DFT results

* InSbF6 in C2/m: DFT (r2SCAN) r²SCAN bandgap excluding SOC 3.43 eV
* divanadium pentoxide in C2/m: r²SCAN+rVV10 net magnetic moment μ 0.00 μB per atom
* GeTe4 in I-42d: r²SCAN+rVV10 modulus of rigidity (G) 11 GPa, Young's modulus 26 GPa
* AsOF in Cc: HSE06+D3 calculated minimum direct band gap 5.641 eV, hole effective mass (harmonic mean over directions) 1.630 m0
* wurtzite gallium mononitride, N-site C, at the allowed chemical potentials that minimize its formation energy: r²SCAN with HSE06 band edges defect formation enthalpy with the Fermi energy at midgap 1.97 eV
* hexagonal Hf(0001) deposited on cubic CaF2(111): r²SCAN+rVV10 (remark: this method failed a lab check: work of separation) W_sep 0.52 J/m²
* VFe in P21/m: CHGNet 0.3.0 (machine-learned potential) (remark: not the ground state; doubtful: the cells may differ in a second way, such as a distortion that only some of them made, so their differences needn't come from the stated change) softest optical mode frequency at q = 0 (negative if unstable) 101.0 1/cm
* LiSr2LaSe4 in P2/m: PET-OMat-S (machine-learned potential) modulus of rigidity (Hill average) 23.98 GPa, VRH-averaged elastic modulus E 60.16 GPa, Hill-averaged Poisson ratio 0.255, isotropic aggregate V_P 3.998 km s⁻¹, shear sound speed (polycrystalline) 2.294 km s⁻¹, Θ_D (elastic) 246.9 K
* LuMnAsTe in P4/nmm: r²SCAN+rVV10 calculated band gap E_g 0.00 eV
* NaSr3TaO6 in R-3c: DFT (r2SCAN) electronic contribution to the dielectric constant 3.63, lattice contribution to the static dielectric constant 12.7, optical refractive index 1.91, linear birefringence 0.038, optical reflectivity at photon energies below E_g 0.097, electronic polarizability 17.9 Å³ per formula unit
* GdTaO4 in P2/c, +2% biaxial strain in the (001) plane: hybrid DFT (HSE06) softest optical mode frequency at q = 0 (negative if unstable) 91.94 1/cm
* aluminium trifluoride in P4/nmm, Al self-interstitial, at the allowed chemical potentials that minimize its formation energy: r²SCAN with HSE06 band edges defect formation energy at the valence band maximum (q = +3) -13.05 eV, defect formation energy at the valence band maximum (q = +2) -7.85 eV, defect formation energy at the valence band maximum (q = +1) -2.43 eV, defect formation energy at the valence band maximum (q = 0) 5.56 eV, defect formation energy at the valence band maximum (q = -1) 14.04 eV
* film of cubic YMg(110) on cubic GaP(110): r²SCAN+rVV10 with HSE06 band edges (remark: this method failed a lab check: a barrier's change between two metals on one substrate) Φ_Bn 0.958 eV, Φ_Bp 1.25 eV
* hexagonal gadolinium trihydroxide: DFT (r2SCAN) m_n* parallel to the (001) plane 0.65 m0, c-axis electron effective mass 0.57 m0
* Ba2PtAu3In4 in P-4m2: DFT (r2SCAN) lightness (L*) 85, CIE a* -1, CIELAB b* (+ yellow, − blue) 11, C*_ab 11
* SrScCuTe3 in Cmcm, neutral Cu-on-Te antisite (3-fold site), 36-atom cell, from the pure elements: DFT (r2SCAN) E_f 3.73 eV
* monoclinic HfO2(11-1) grown on monoclinic YTaO4(11-1): r²SCAN+rVV10 with HSE06 band edges E_v(HfO2) - E_v(YTaO4) 0.57 eV, E_c(HfO2) - E_c(YTaO4) 0.60 eV
* BaSr2S3 in P-3m1, 600 K: r²SCAN+rVV10 κ_lat (a axis) 2.8 W/mK, lattice thermal conductivity along the b axis 2.8 W/mK, lattice thermal conductivity κ_l in the c direction 2.8 W/mK
* wurtzite aluminium nitride, Zr-Zr pair (Zr(Al)–Zr(Al)): DFT (r2SCAN) (+/2+) level relative to the valence band maximum 2.88 eV, (0/+) level relative to the valence band maximum 3.45 eV, (-/0) level relative to the valence band maximum 4.23 eV, (2-/-) level relative to the valence band maximum 4.94 eV
* RbTlAu2I4 in I222: hybrid DFT (HSE06) calculated direct band gap 3.43 eV, calculated energy gap including spin-orbit interaction 2.72 eV, calculated lowest direct bandgap including spin-orbit interaction 2.76 eV
* Cr4RhPd in F-43m: DFT (r2SCAN) net magnetic moment μ 0.00 μB per atom
* AgMg2InTe4 in I-42m, Ag-site Sm: r²SCAN+rVV10 with HSE06 band edges (remark: further charges may be stable; 4f levels left out) (+/2+) level relative to the valence band maximum 1.45 eV, (+/2+) level's depth below the conduction band minimum 0.61 eV, (0/+) level relative to the valence band maximum 1.88 eV, (0/+) level's depth below the conduction band minimum 0.18 eV
* Zr4RhIn in P4/mmm: DFT (r2SCAN) volumetric mass density 7.629 g/cm3, average nearest-neighbor distance ⟨d_NN⟩ 2.986 Å, a 3.323 Å, length of lattice vector c 11.48 Å, mean distance between the Zr site and its first-shell neighbors 3.151 Å
* SrCu(CO3)2 in P-1: r²SCAN+U modulus of the copper nuclear quadrupole coupling e²Qq/h 84.8 MHz, maximum copper nuclear quadrupole resonance (NQR) frequency 42.4 MHz, V_zz at the C nucleus 2.94 ×10²¹ V/m², carbon electric field gradient (EFG) asymmetry parameter 0.28
* LaNiP in P63/mmc, (10-14) slab, NiP-terminated, with 2 La beneath: DFT (r2SCAN) E_vac − E_F 3.08 eV
* FeSi3P5 in P1: r²SCAN+rVV10 calculated direct band gap 1.01 eV
* BiSb3S6 in Pm: HSE06+D3(BJ) calculated band gap E_g 0.98 eV
* ordered CdS0.25Se0.5Te0.25 in P-4m2: DFT (PBEsol) (remark: without LO-TO splitting) top zone-centre optical mode 250 1/cm
* BeHg2Zn2Se5 in R3m: DFT (r2SCAN) C13 40.59 GPa, C33 122.7 GPa, C44 18.17 GPa, Hill-averaged Poisson ratio 0.339, isotropic aggregate V_P 3.673 km s⁻¹, shear sound speed (polycrystalline) 1.814 km s⁻¹
* L21 GdPd2In, (110) slab, 7.1 Å thick layer: hybrid DFT (HSE06) E_vac − E_F 3.43 eV
* ordered CaZr0.5Ti0.5SiO5 in P-1, Ca-site Eu: r²SCAN with HSE06 band edges (remark: further charges may be stable) number of unpaired electrons in the +1 charge state 6, number of unpaired electrons in the 0 charge state 7
* diamond cubic elemental silicon, Pt-Ga pair (Pt(Si)–Ga(Si)): hybrid DFT (HSE06) magnetic moment (q = +1) 0 Bohr magnetons, magnetic moment (q = 0) 1 Bohr magnetons